Simulation summary

[PBEsol] InNi2Sc in Fm-3m, no. 225: conventional cell volume = 236.5 Å³, number of formula units Z = 4